Within PBEsol, Ba2NiLi3Si2 (P3m1) is found to have an elastic tensor component C33 of 69.02 GPa, an elastic tensor component C44 of 5.61 GPa and a Poisson's ratio (Hill) of 0.320.

potassium cadmium cyanide (Fd-3m) was studied in r2SCANh, where its elastic tensor component C33 equals 22.1 GPa, its elastic tensor component C44 equals 2.5 GPa and its elastic tensor component C66 equals 2.5 GPa.